| crystal | symmetry | theory | energy above hull [meV/atom] | cohesive energy [eV/atom] | states at Fermi level [per eV per atom] | unenhanced Sommerfeld coefficient [mJ/(mol K²)] | density [g/cm³] | formation energy with spin-orbit coupling [eV/atom] |
|---|---|---|---|---|---|---|---|---|
| Ca₃Co₄Sn₄ | I4̄3m, No. 217 | DFT (r2SCAN) | 160 | 3.73 | 0.78 | 20.4 | 6.00 | -0.263 |